Computed values

Task: estimate the MACE-MPA-0 (machine-learned potential) result for AlIrCa2O6 (space group C2/m).
Answer: volume of the unit cell (20 atoms) 223.3 Å³

Q: What does LAK give for rock-salt ZrN (space group Fm-3m)?
A: The volume of the unit cell is 98.94 Å³ and the number of atoms in the cell is 8.

Q: What does MS-B86bl give for Ga3As2Se (space group P-3m1)?
A: The volume of the unit cell is 116.4 Å³, the number of formula units Z is 1 and the volume per atom is 19.41 Å³.

Task: estimate the DFT-PBEsol result for Mg2ZnHgTe4 (space group Pm).
Answer: unit-cell volume 258.0 Å³, number of formula units Z 1 and volume per atom 32.25 Å³

Task: estimate the DFT-PBE result for NbGe (space group Fm-3m).
Answer: volume of the conventional unit cell (Z = 4) 145.6 Å³

Q: What does DFT-PBEsol give for diamond-cubic germanium?
A: The unit cell volume (8 atoms) is 182.7 Å³.

Q: What does DFT (LDA) give for ZrSnS4 (space group P-3m1)?
A: The conventional cell volume is 127.6 Å³ and the number of formula units Z is 1.

Q: What does PBE+D3(BJ) give for 2H-WSSe?
A: The unit cell volume (Z = 2) is 111.4 Å³.

Task: estimate the DFT-PBEsol result for Au3Hg4 (space group I4/mmm).
Answer: volume of the unit cell (Z = 2) 276.4 Å³

Task: estimate the DFT (r2SCAN) result for K3LiSi4 (space group Pnma).
Answer: unit cell volume 953.6 Å³ and number of formula units Z 4

Task: estimate the PET-OMat-S (machine-learned potential) result for NbCo2Pt (space group Fm-3m).
Answer: cell volume V (Z = 4) 218.6 Å³

Task: estimate the rVV10 result for ordered MoS1.5Se0.5 (space group P3m1).
Answer: cell volume V (6 atoms) 115.1 Å³

Task: estimate the DFT (r2SCAN) result for Sn12Au4La (space group Im-3).
Answer: conventional cell volume (Z = 2) 886.0 Å³

Task: estimate the DFT (r2SCAN) result for L10 FeNi (space group P4/mmm).
Answer: unit cell volume (Z = 1) 22.33 Å³

Q: What does r2SCAN+U give for RbCdCrF6 (space group Imma)?
A: The unit cell volume is 556.9 Å³, the number of formula units Z is 4 and the volume per atom is 15.47 Å³.

Q: What does r2SCAN+rVV10 give for Bi4O4Se3 (space group Cm)?
A: The conventional cell volume (Z = 2) is 428.6 Å³ and the volume per atom is 19.48 Å³.

Q: What does DFT-PBEsol give for Cd3SnS3Te (space group R3m)?
A: The volume of the conventional unit cell (hexagonal axes, 24 atoms) is 659.2 Å³.

Q: What does DFT (r2SCAN) give for Mg3CaSr2 (space group P4/mmm)?
A: The conventional cell volume (6 atoms) is 210.4 Å³ and the volume per atom is 35.07 Å³.

Task: estimate the MACE-MPA-0 (machine-learned potential) result for NbHfO4 (space group P-4m2).
Answer: unit cell volume 66.34 Å³ and number of atoms in the cell 6

Q: What does PET-OMat-S (machine-learned potential) give for NbTiAs (space group P4/nmm)?
A: The cell volume (6 atoms) is 100.4 Å³ and the volume per atom is 16.73 Å³.

Q: What does DFT (r2SCAN) give for SrCaTe2 (space group R-3m)?
A: The cell volume V (hexagonal axes) is 421.6 Å³ and the number of formula units Z is 3.

Task: estimate the rigid-ion Morse (force field) result for alpha-cristobalite SiO2 (space group P41212).
Answer: volume of the unit cell (12 atoms) 159.3 Å³ and volume per atom 13.28 Å³

Task: estimate the hybrid DFT (HSE06) result for WMo2C3 (space group Cm).
Answer: cell volume (Z = 2) 122.1 Å³ and volume per atom 10.18 Å³

Q: What does hybrid DFT (HSE06) give for NiCdPd10 (space group C2/m)?
A: The unit-cell volume (24 atoms) is 363.0 Å³ and the volume per atom is 15.13 Å³.